Calculated properties

When La4InSnGe4 (#83) is calculated with PBEsol, the heat of formation is -0.83 eV atom⁻¹.

When Ca4TiO5 (#166) is calculated with r2SCAN, the heat of formation is -3.04 eV atom⁻¹.

When Pt2NiPdSe8 (#2) is calculated with r2SCAN (remark: doubtful: it includes the strain energy of another functional's geometry), the heat of formation is -0.37 eV atom⁻¹.

When ErRh2B2C (#139) is calculated with r2SCAN, the heat of formation is -0.67 eV atom⁻¹.

When a statistically disordered mixed crystal of CaSn0.125Zr0.875O3 (#62) is calculated with r2SCAN, the heat of formation is -3.46 eV atom⁻¹.

We ran r2SCAN+rVV10 on PdHBr4 (#15) and found that its heat of formation is -0.24 eV atom⁻¹.

When Sr3CuAg (C2/m) is calculated with r2SCAN, the heat of formation is -0.11 eV atom⁻¹.

Experimentally, NaPO3 (phase not stated) has a formation enthalpy of -288.6 kcal/mol (298 K). When Kurrol's salt (NaPO3) (#14) is calculated with r2SCAN+rVV10, the heat of formation is -2.43 eV atom⁻¹.